Calculated properties

Calculations on AcRhTe (P213) with r2SCAN+rVV10 yield a unit cell volume of 325.4 Å³ and a number of formula units Z of 4. Calculations on TiO(SO3) (P212121) with r2SCAN+U+rVV10 yield a unit cell volume (24 atoms) of 296.6 Å³ and a volume per atom of 12.36 Å³. With r2SCANh, we obtain for Li2MnH4 (Cmmm) a cell volume V (Z = 2) of 137.2 Å³ and a volume per atom of 9.800 Å³. Calculations on layered alpha-LiAlO2 with r2SCAN+D4 yield a unit-cell volume (hexagonal axes) of 95.00 Å³ and a number of atoms in the cell of 12.